First-principles data

Compound  Symmetry  Theory  Result
AcSiI  P-3m1  r²SCAN+rVV10  unit cell volume (Z = 2) 198.4 Å³
IrRe3Si4  R3  DFT-r2SCAN  volume of the unit cell (hexagonal axes) 325.2 Å³; number of formula units Z 3